First-principles data

At the r2SCAN+rVV10 level, Tl2US2F2 in C2/m shows a local magnetic moment on U of 1.56 μ_B.
According to r²SCAN, tetragonal NiRh4Al3 in P4/mmm has a local magnetic moment on Ni of 1.13 μ_B and a local magnetic moment on Rh of 0.21 μ_B.
At the r²SCAN level, hexagonal Sc10Ge3Te3 in P-62m shows a local magnetic moment on Ge of -0.04 μ_B.
According to r²SCAN, cubic Co2VGa in Fm-3m has a local magnetic moment on Co of 1.12 μ_B.
At the r²SCAN level, monoclinic Fe5Rh2Pt5 in C2/m shows a local magnetic moment on Rh of 0.59 μ_B.
At the r2SCAN+U+rVV10 level, orthorhombic Cs2LiTiCl6 in Immm shows a local magnetic moment on Ti of 0.84 μ_B.